Simulation summary

Cu2HfTe3 [C2/m]
functional: r²SCAN
formation energy: -0.56 eV per atom

TmAu3 [Pmmn]
functional: r²SCAN
states at the Fermi level per eV per atom of its element (Tm 5d): 0.54
states at the Fermi level per eV per atom of its element (Au 5d): 0.057